Simulation summary

When hexagonal La2O3 is calculated with r2SCANh, the cell volume V is 81.90 Å³, the number of formula units Z is 1 and the volume per atom is 16.38 Å³.

We ran DFT-r2SCAN on Ca2MnNi6 [Imm2] and found that its volume of the unit cell is 505.8 Å³ and its number of formula units Z is 4.

When Ti4MnAl3 [P4/mmm] is calculated with DFT-PBEsol, the cell volume is 119.9 Å³ and the number of formula units Z is 1.

We ran RPBE on WZ AlAs and found that its unit cell volume is 96.97 Å³ and its number of atoms in the cell is 4.

We ran DFT-PBEsol on Li2AgIn [F-43m] and found that its volume of the unit cell (16 atoms) is 272.3 Å³.

We ran DFT-r2SCAN on Tl2In [I4/mmm] and found that its volume of the unit cell is 173.1 Å³ and its number of atoms in the cell is 6.

We ran DFT-r2SCAN on ZrMnFe [P3m1] and found that its unit-cell volume (Z = 4) is 187.1 Å³.

When KUO2S [P4mm] is calculated with DFT-r2SCAN, the cell volume (5 atoms) is 97.95 Å³ and the volume per atom is 19.59 Å³.